Calculated properties

formula, space group, method, mean free path of electrons at 300 K in r2SCAN [nm]
DyCu₂Al₂, I4/mmm, "phonons alone in r2SCAN, at 300 K", 9.3